Calculated properties

CdIn4P4Se (space group R3m), fluorine substitutional on selenium, under the most favorable growth conditions for the defect; r2SCAN+rVV10 with HSE06 band edges (remark: further charges may be stable); defect formation energy at mid-gap: 0.83 eV
ZnGeO3(0001) covered by Ti2AlN(0001); r2SCAN+rVV10 (remark: this method failed a lab check: work of separation); ideal work of separation (W_sep): 2.24 J m-2
Ca3Au4Ga7 (space group C2/m); r²SCAN; rigidity modulus: 28.6 GPa; Young's modulus (Y): 76.4 GPa; lateral contraction ratio ν: 0.33; density ρ: 8.47 g/cc; bulk modulus (K): 76.7 GPa; universal anisotropy index A^U: 0.94
Pm6TcO12 (space group R-3); r²SCAN; volume: 15 Å^3/atom
AgH4C2N3Se2 (space group P21/c); SevenNet-0+D3(BJ) (machine-learned potential); bulk modulus K: 18 GPa
Rb4HgP2 (space group R-3m); r²SCAN; density ρ: 3.57 g/cc; energy relative to competing phases: -73 meV/atom; cohesive energy: 1.93 eV per atom
wurtzite-derived Mg2PN3, sulfur substitutional on nitrogen, Wyckoff 8b, (x, y, z) = (0.14, 0.2, 0.55); r2SCAN with HSE06 band edges; 300 K emission peak width (FWHM) for capture of a VBM hole by the -1 charge state: 0.77 eV
Sr3AgAl3Ge2 (space group P-62m); r²SCAN; average interband dielectric loss factor ε″ over the 800–2500 nm band: 26
Zr11Rh4In9 (space group Cmmm); r²SCAN; Fermi-level DOS projected onto Zr 4d orbitals (per eV per Zr atom): 0.67; Fermi-level DOS projected onto Rh 4d orbitals (per eV per Rh atom): 0.31; Fermi-level DOS projected onto In 5s orbitals (per eV per In atom): 0.024; Fermi-level DOS projected onto In 5p orbitals (per eV per In atom): 0.18
half-Heusler TiCoSb; r²SCAN (remark: signs depend on the cell's orientation); linear electrooptic coefficient r41 (electronic only): -0.28 pm/V
Mg5Hg2Ga (space group I4/mcm); r²SCAN; volume: 21 Å^3/atom
HfWO4 (space group P21/c), no spin; r²SCAN; heat of formation: -2.9 eV per atom
KCdClF2 (space group P4/mmm); r²SCAN; energy above the convex hull: 77 meV/atom; cohesive energy: 3.33 eV per atom; density ρ: 3.68 g/cc
V5TaSiC3 (space group P3m1); DFT-LDA; heat of formation: -0.3 eV per atom
BaLuTe2F (space group P4/mmm); HSE (remark: doubtful: it includes the strain energy of another functional's geometry); heat of formation: -2.4 eV per atom
LaYS3 (space group Pnma), absolute temperature 600 K; r2SCAN+rVV10; median mean free path of heat-carrying phonons: 2.6 nm; median group velocity of heat-carrying phonons: 2.0 km/s; median τ of heat-carrying phonons: 1.5 ps